Computed values

When hexagonal cesium magnesium fluoride (CsMgF3) in #194 is calculated with r²SCAN0, the formation energy is -3.55 eV/atom. We ran PBEsol, from the optical spectrum on Ca2Mg2Zn in I4/mmm (wavelength: 250, thickness: 10) and found that its plasma frequency ω_p of the free electrons is 5.16 eV. We ran PBEsol with the coupling to phonons on tetragonal PbNiLa in #109 and found that its Sommerfeld coefficient is 9.13 mJ/(mol K²). When monoclinic NbSiBr8 in #12 is calculated with r²SCAN+rVV10, the mass per unit volume is 3.70 g/cm^3, the formation energy with respect to competing phases is 28 meV per atom and the cohesive energy is 3.29 eV/atom. When monoclinic sodium monophosphide (NaP) in #14 is calculated with PBE, the calculated E_g is 0.87 eV. When trigonal In3CuNi in #156 is calculated with PBE, the volume is 19.0 Å3/atom. We ran PET-OMat-S (machine-learned potential) on tetragonal AlFe2Mn in #139 (biaxially strained by +1% in the (100) plane) and found that its volume is 11.6 Å3/atom. When rhombohedral Al8Fe9Y2 in #166 is calculated with r2SCAN, the mass per unit volume is 5.37 g/cm^3, the formation energy with respect to competing phases is 10 meV per atom, the cohesive energy is 4.47 eV/atom and the D(E_F) is 0.38 per eV per atom. We ran DD-r²SCANH on CaAlSiH in P3m1 and found that its calculated E_g is 0.97 eV. When Zr3Hf in Pm-3m is calculated with revPBE, the formation energy is 0.05 eV/atom. When hexagonal RuTaP in #189 (spin polarization neglected) is calculated with r2SCAN, the volume is 14.0 Å3/atom. We ran r²SCAN+rVV10 on tetragonal BiSr2 in #139 and found that its formation energy is -0.95 eV/atom.